crystal  space group  method  max. polar LO freq. [cm^-1]
HoLiSe2  R-3m  DFT-r2SCAN  316